r2SCAN+rVV10 predicts that a (110) slab of AlO(NO₃) (space group No. 82) has a γ_surf of 0.1 J/m^2.
DFT-HSE06 gives Ga₂CrS₄ (space group No. 2) a calculated E_gap of 0.9 eV.
DFT-r2SCAN predicts that Rb₂Bi₂(SeO₃)₃F₂ (space group No. 8) has a calculated E_g^dir (with SOC) of 3.13 eV.
DFT-PBEsol predicts that Ba at the La position in NP-LaPdSn (1 out of 8) has a substitutional energy of 0.9 eV.
r2SCAN+rVV10 predicts that Sr₂LaTe₃ (space group No. 164) has a plasma frequency of 2.62 eV, a root-mean-square Fermi velocity of 5.39 ×10⁵ m/s, a resistivity–mean free path product (ρλ) of 39.2 ×10⁻¹⁶ Ω m², a minimum unscreened plasma frequency of 1.30 eV, a maximum plasma energy ħω_p of 3.07 eV and a ρ_0λ along the best axis of 28.6 ×10⁻¹⁶ Ω m².
DFT-r2SCAN gives Ni4Au2Ge7 (space group C2/m) a mean Bader charge on nickel atoms of -0.22 e, a mean Bader charge on gold atoms of -0.43 e and a mean Bader charge on germanium atoms of 0.25 e.
DFT-HSE06 gives MgTiO3 (space group I4/m) a calculated E_gap of 5.7 eV. Experimentally, MgTiO3 (R-3) has a band gap of 3.7 eV (298 K).
DFT-r2SCAN gives Na₆Zn(SO₄)₄·2H₂O (space group No. 2) a bulk modulus K of 44 GPa.
DFT-HSE06 predicts that Hf vacancy in HfO2 (space group Pca21) (remark: v_Hf(-4) may not be converged; v_Hf can rearrange into a lower defect) has a total magnetic moment in charge state -4 of 0 Bohr magnetons.
rigid-ion Morse (force field) predicts that TiGeO₄ (space group No. 14) has a volume of 10 Å^3/atom.
DFT-r2SCAN gives K₄BiPu₃O₁₂ (space group No. 139) an energy above hull (E_hull) of 27 meV/atom, an E_coh per atom of 4.90 eV atom⁻¹, a density of 6.77 g/cm^3 and a formation energy with SOC of -2.463 eV atom⁻¹.
r2SCAN with HSE06 band edges predicts that W on V's site in β-AgVO3 (space group Cm) (site 2a at 0.42 0 0.64) (remark: further charges may be stable) has a number of unpaired electrons (q = +1) of 0.00 and a number of unpaired electrons (q = 0) of 1.
DFT-r2SCAN predicts that Ba₂Sn (space group No. 62) (at a temperature of 300 K) has a cubic-to-harmonic force ratio in percent at classical thermal displacements of 21, a percent of heat-carrying phonon scattering due to four-phonon processes of 10 and a Wigner coherence term as a percentage of total κ_L of 15.
DFT-r2SCAN gives MnNi₂PtN (space group No. 123) a bulk modulus K of 209 GPa.
HSE06+D3 gives NaGaTe₂ (space group No. 122) a calculated direct band gap of 2.40 eV, a calculated band-gap energy (incl. SOC) of 2.22 eV, a density of 4.66 g/cm^3 and an energy above the convex hull of competing phases of 59 meV/atom.
r2SCAN+D3 gives AuSe (space group C2/m) an E_f of -0.1 eV atom⁻¹. When it is measured, the formation enthalpy is -3.9 kJ/mol (β, 298 K).
DFT-HSE06 gives Ag₂HgGeS₄ (space group No. 82) a calculated E_gap of 1.6 eV.
DFT-r2SCAN gives Zn₂InAs₂ (space group No. 164) an ε_2^inter(0.5 eV) of 3.0, an ε_2^inter(0.75 eV) of 3.8, an ε_2^inter(1 eV) of 5.7, an ε_2^inter(1.25 eV) of 11, an ε_2^inter(1.5 eV) of 17 and an ε_2^inter(2 eV) of 21.
DFT-PBEsol predicts that TaTiWMo₅ (space group No. 107) has an E_f of -0.1 eV atom⁻¹.
DFT-r2SCAN gives the 121Sb Mössbauer spectrum of PtSn6Sb (space group C2/m) a Sb IS vs. InSb of -1.14 mm/s, a Mössbauer quadrupole coupling of antimony of 3.24 mm/s, a main component V_zz of the EFG tensor at Sb of -7.38 ×10²¹ V/m² and a (V_xx − V_yy)/V_zz at the Sb site of 0.96.
DFT-r2SCAN predicts that U₂Ti (space group No. 191) has an E_f of -0.1 eV atom⁻¹.
DFT (LDA) gives a (112̄0) slab of CTa₂ (approximately 8 Å thick, with Cr on the outermost Ta sites) an electronic DOS in a window of about ±0.2 eV centered on the Fermi energy of 0.751 states/eV per atom, a spin polarisation in the vicinity of the Fermi level of -5.69 % and a max. atomic spin moment m_s of 1.176 Bohr magnetons.
r2SCAN0+SOC gives InGaAl4N3P3 (space group Cm) (-1.5% uniaxial strain along [100]) a calculated E_gap of 2.1 eV.
DFT-r2SCAN gives Y2C2Te (space group C2/c) a D(E_F) of 0.20 per eV per atom.
rVV10 predicts that ZrSn2S5Se (space group P3m1) (+1.6% biaxial strain in the (0001) plane) (remark: without LO-TO splitting) has a highest Γ-point phonon frequency of 315 1/cm.
DFT-r2SCAN gives Ni₈Si (space group No. 139) a magnetization M of 0.4 μB/atom.
LAK predicts that MoRu₂B₄ (space group No. 71) (lattice fixed to that of MoFe₂B₄) has an electronic DOS in a window of about ±0.2 eV centered on the Fermi energy of 0.473 states/eV per atom.
r2SCAN+rVV10 gives Li₂BaSiSe₄ (space group No. 121) (at a temperature of 300 K) a cubic-to-harmonic force ratio in percent at classical thermal displacements of 18, a percent of heat-carrying phonon scattering due to four-phonon processes of 7 and a Wigner coherence term as a percentage of total κ_L of 3.
r2SCAN+rVV10 predicts that AgNbTe₂ (space group No. 8) has a spectral reflectance R(λ) at 450 nm of 41 %, a spectral reflectance R(λ) at 550 nm of 39 %, a spectral reflectance R(λ) at 633 nm of 39 % and a spectral reflectance R(λ) at 650 nm of 40 %.
r2SCAN with HSE06's shift predicts that Ge₂₆Se₇₄ glass (remark: a learned potential made the glass; this method failed a lab check: Tauc gap, between like materials) has a calculated band gap energy by the Tauc method of 1.791 eV.
DFT-r2SCAN gives CaNi2P4 (space group Fddd) an unscreened plasma energy of the conduction electrons of 2.99 eV, a minimum principal-axis bare plasma energy ħω_p,min of 2.47 eV, a lowest plasmon frequency of 18.62 eV, an α_s (opaque sample) of 55 %, a T_vis of a 10 nm film of 35 % and a hyperbolic spectral bandwidth Δ(ħω) of 0.00 eV.
DFT-r2SCAN predicts that Ta₃Pt₄ (space group No. 139) has a calculated E_gap of 0.0 eV.